cubic K2TeCl6 by MACE-MPA-0 (machine-learned potential) -> cell volume (Z = 4) 1133 Å³
sulvanite Cu3NbSe4 (space group P-43m, #215) by r²SCAN -> cell volume (Z = 1) 181.8 Å³, volume per atom 22.72 Å³
CsYMgTe3 (space group Cmcm, #63) by r2SCAN+rVV10 -> conventional cell volume (24 atoms) 890.4 Å³, volume per atom 37.10 Å³
WMo2TaO8 (space group P2/m, #10) by GGA-PBEsol -> cell volume (12 atoms) 133.1 Å³
CdPbBi2 (space group I-42d, #122) by PET-OMAD-S (machine-learned potential) -> cell volume V 623.4 Å³, number of formula units Z 4
Ra2AcSbO6 (space group R-3, #148) by HSE -> cell volume (hexagonal axes) 515.1 Å³, number of formula units Z 3
GdRh2 (space group Fd-3m) by GGA-PBE -> unit cell volume (24 atoms) 434.4 Å³
Pt3Tl2Pb (space group P6/mmm, #191) by r2SCAN+rVV10 -> unit cell volume (6 atoms) 131.1 Å³
Cs3MnO4 (space group I-42m, #121) by MACE-MPA-0+D3(BJ) (machine-learned potential) -> unit-cell volume 376.5 Å³, number of formula units Z 2
TiCoNiSi6 (space group P3m1, #156) by SevenNet-0 (machine-learned potential) -> cell volume V (Z = 1) 128.0 Å³
Ca3RuO6 (space group R-3, #148) by r²SCAN -> unit cell volume (hexagonal axes, 60 atoms) 819.0 Å³
W2SiP (space group P4mm, #99) by GGA-PBEsol -> unit cell volume 54.98 Å³, number of atoms in the cell 4
Ba3NiO4 (space group R-3c, #167) by GGA-PBEsol -> conventional cell volume (hexagonal axes) 855.6 Å³, number of formula units Z 6
MgOBr (space group C2/m, #12) by rVV10 -> unit-cell volume 213.4 Å³, number of formula units Z 4
Ag2In2TeSe3 (space group C2, #5) by PET-MAD-S 1.6+D3(BJ) (machine-learned potential) -> unit-cell volume 461.1 Å³, number of formula units Z 2
Ta2BS2 (space group R-3m) by GGA-PBEsol -> unit cell volume (hexagonal axes) 240.6 Å³, number of atoms in the cell 15, volume per atom 16.04 Å³
HfS (space group I41md, #109) by r²SCAN -> volume of the conventional unit cell (Z = 4) 136.1 Å³
Cu3LaAl2O6 (space group C2/m, #12) by SevenNet-l3i5 (machine-learned potential) -> unit-cell volume (Z = 2) 297.0 Å³, volume per atom 12.37 Å³
Sc4Hf5ZrCo4 (space group P1, #1) by PET-OMat-S (machine-learned potential) -> cell volume 270.3 Å³, number of formula units Z 1, volume per atom 19.30 Å³
SrRhAsO6 (space group P312, #149) by r²SCAN -> volume of the conventional unit cell 118.4 Å³, number of atoms in the cell 9, volume per atom 13.16 Å³
SnGe3 (space group P-4m2, #115) by PET-OMat-S (machine-learned potential) -> volume of the unit cell 108.0 Å³, number of formula units Z 1
In5AlP4As2 (space group P3m1, #156) by GGA-PBEsol -> unit cell volume 304.8 Å³, number of formula units Z 1
Zr2Fe3Pt (space group R-3m, #166) by GGA-PBE -> unit cell volume (hexagonal axes, Z = 3) 274.3 Å³
CsBeF3 (space group Pnma) by GGA-PBE -> volume of the unit cell (20 atoms) 392.8 Å³
W3Ta3Co7 (space group R3m, #160) by PET-OMat-S (machine-learned potential) -> volume of the unit cell (hexagonal axes) 515.5 Å³, number of atoms in the cell 39, volume per atom 13.22 Å³
ZrGe5N8 (space group R-3m, #166) by GGA-PBE -> volume of the unit cell (hexagonal axes) 473.7 Å³, number of atoms in the cell 42
Y3ZrPd12 (space group P4/mmm, #123) by r²SCAN -> conventional cell volume 270.1 Å³, number of formula units Z 1
AgCu2 (space group I4/mmm, #139) by EAM (force field) -> cell volume V 82.05 Å³, number of formula units Z 2, volume per atom 13.68 Å³
Sn2GeSi5 (space group P3m1, #156) by DFT-LDA -> volume of the unit cell 185.1 Å³, number of formula units Z 1, volume per atom 23.14 Å³
Th2NAsO (space group P3m1, #156) by r²SCAN -> unit cell volume 99.72 Å³, number of formula units Z 1, volume per atom 19.95 Å³
HgBe7S6Se2 (space group P3m1, #156) by r²SCAN -> unit-cell volume (16 atoms) 261.6 Å³
ScIrCoSi (space group F-43m, #216) by r²SCAN -> conventional cell volume (16 atoms) 220.7 Å³